DFT results

Formula	Symmetry	Case	Theory	Result
La3CuGeS7	P63	electrons	HSE06 + spin-orbit coupling	thermoelectric power at 900 K and a carrier density of 1e+18 cm⁻³ -654 μV/K; thermoelectric power at 900 K and a carrier density of 1e+19 cm⁻³ -456 μV/K; thermoelectric power at 900 K and a carrier density of 1e+20 cm⁻³ -260 μV/K; thermoelectric power at 900 K and a carrier density of 1e+21 cm⁻³ -88 μV/K
Sr7BeMn16F48 (strontium beryllium manganese fluoride)	Cm	-	HSE06	cell volume per atom 15.4 Å³ per atom